{"formula": "Ca2In", "sg": "P63/mmc, #194", "xc": "r²SCAN", "remark": "metallic, and in good metals electrons carry most of the heat", "bulk over shear modulus": 2.17, "longitudinal sound speed [km/s]": 3.82, "transverse sound speed [km/s]": 2.04, "mean sound speed [km/s]": 2.28, "Debye temperature [K]": 214, "minimum lattice thermal conductivity [W/(m K)]": 0.44}
{"formula": "CaAuP", "sg": "P63/mmc", "xc": "r²SCAN", "remark": "metallic, and in good metals electrons carry most of the heat", "bulk over shear modulus": 1.98, "longitudinal sound speed [km/s]": 4.27, "transverse sound speed [km/s]": 2.35, "mean sound speed [km/s]": 2.62, "Debye temperature [K]": 283, "minimum lattice thermal conductivity [W/(m K)]": 0.66}
{"formula": "Sr2GaRhO5", "sg": "Cmc21", "xc": "r²SCAN", "bulk over shear modulus": 1.86, "longitudinal sound speed [km/s]": 5.51, "transverse sound speed [km/s]": 3.08, "mean sound speed [km/s]": 3.43, "Debye temperature [K]": 437, "minimum lattice thermal conductivity [W/(m K)]": 1.2}
{"formula": "InZr4N3", "sg": "P63/mmc, #194", "xc": "r²SCAN", "remark": "metallic, and in good metals electrons carry most of the heat", "bulk over shear modulus": 1.63, "longitudinal sound speed [km/s]": 6.74, "transverse sound speed [km/s]": 3.92, "mean sound speed [km/s]": 4.35, "Debye temperature [K]": 528, "minimum lattice thermal conductivity [W/(m K)]": 1.4}
{"formula": "PdTi2S6", "sg": "P-1, #2", "xc": "r2SCAN+rVV10", "bulk over shear modulus": 1.56, "longitudinal sound speed [km/s]": 4.37, "transverse sound speed [km/s]": 2.57, "mean sound speed [km/s]": 2.85, "Debye temperature [K]": 316, "minimum lattice thermal conductivity [W/(m K)]": 0.73}
{"formula": "ordered Mg0.5Hg0.5Se", "sg": "Cm, #8", "xc": "r2SCAN+rVV10", "bulk over shear modulus": 2.51, "longitudinal sound speed [km/s]": 3.42, "transverse sound speed [km/s]": 1.74, "mean sound speed [km/s]": 1.95, "Debye temperature [K]": 199, "minimum lattice thermal conductivity [W/(m K)]": 0.45}
{"formula": "Ti5Zn", "sg": "Cmmm, #65", "xc": "r²SCAN", "remark": "metallic, and in good metals electrons carry most of the heat", "bulk over shear modulus": 2.00, "longitudinal sound speed [km/s]": 5.99, "transverse sound speed [km/s]": 3.28, "mean sound speed [km/s]": 3.66, "Debye temperature [K]": 426, "minimum lattice thermal conductivity [W/(m K)]": 1.1}
{"formula": "Cs3Sb2Br9", "sg": "P-3m1, #164", "xc": "r2SCAN+rVV10", "bulk over shear modulus": 1.85, "longitudinal sound speed [km/s]": 2.48, "transverse sound speed [km/s]": 1.39, "mean sound speed [km/s]": 1.55, "Debye temperature [K]": 139, "minimum lattice thermal conductivity [W/(m K)]": 0.27}
{"formula": "MnNb2S6", "sg": "C2/m, #12", "xc": "r2SCAN+rVV10", "bulk over shear modulus": 1.53, "longitudinal sound speed [km/s]": 4.52, "transverse sound speed [km/s]": 2.67, "mean sound speed [km/s]": 2.96, "Debye temperature [K]": 328, "minimum lattice thermal conductivity [W/(m K)]": 0.76}
{"formula": "Mg2SnS4", "sg": "P4122, #91", "xc": "r²SCAN", "bulk over shear modulus": 2.39, "longitudinal sound speed [km/s]": 5.73, "transverse sound speed [km/s]": 2.97, "mean sound speed [km/s]": 3.33, "Debye temperature [K]": 356, "minimum lattice thermal conductivity [W/(m K)]": 0.84}
{"formula": "Fe5O2F8", "sg": "P21, #4", "xc": "r2SCAN+U", "bulk over shear modulus": 2.85, "longitudinal sound speed [km/s]": 6.34, "transverse sound speed [km/s]": 3.10, "mean sound speed [km/s]": 3.48, "Debye temperature [K]": 457, "minimum lattice thermal conductivity [W/(m K)]": 1.4}
{"formula": "Ca3In11", "sg": "Immm, #71", "xc": "r²SCAN", "remark": "metallic, and in good metals electrons carry most of the heat", "bulk over shear modulus": 4.61, "longitudinal sound speed [km/s]": 3.00, "transverse sound speed [km/s]": 1.23, "mean sound speed [km/s]": 1.39, "Debye temperature [K]": 138, "minimum lattice thermal conductivity [W/(m K)]": 0.34}
{"formula": "ZrCuIn", "sg": "P63mc", "xc": "r²SCAN", "remark": "metallic, and in good metals electrons carry most of the heat", "bulk over shear modulus": 1.67, "longitudinal sound speed [km/s]": 4.97, "transverse sound speed [km/s]": 2.87, "mean sound speed [km/s]": 3.19, "Debye temperature [K]": 355, "minimum lattice thermal conductivity [W/(m K)]": 0.84}
{"formula": "CuScTe2", "sg": "P3m1, #156", "xc": "r2SCAN+rVV10", "bulk over shear modulus": 2.37, "longitudinal sound speed [km/s]": 4.07, "transverse sound speed [km/s]": 2.11, "mean sound speed [km/s]": 2.36, "Debye temperature [K]": 239, "minimum lattice thermal conductivity [W/(m K)]": 0.53}
{"formula": "KSbI4", "sg": "C2/m, #12", "xc": "r2SCAN+rVV10", "bulk over shear modulus": 1.84, "longitudinal sound speed [km/s]": 2.22, "transverse sound speed [km/s]": 1.25, "mean sound speed [km/s]": 1.39, "Debye temperature [K]": 118, "minimum lattice thermal conductivity [W/(m K)]": 0.22}
{"formula": "InI2", "sg": "Pnna, #52", "xc": "r2SCAN+rVV10", "bulk over shear modulus": 2.32, "longitudinal sound speed [km/s]": 2.13, "transverse sound speed [km/s]": 1.11, "mean sound speed [km/s]": 1.24, "Debye temperature [K]": 106, "minimum lattice thermal conductivity [W/(m K)]": 0.20}